Simulation summary

La2ScCo9 (R-3m) | r2SCAN | energy above hull: 115 meV/atom | cohesive energy: 4.51 eV/atom | states at Fermi level: 0.81 per eV per atom | unenhanced Sommerfeld coefficient: 23.0 mJ/(mol K²) | density: 7.87 g/cm³
PtRhCo₈ (P4/m, #83), +3% biaxial strain in the (001) plane | PBEsol+DMFT | electronic heat capacity coefficient γ: 189.5 mJ/(mol K²)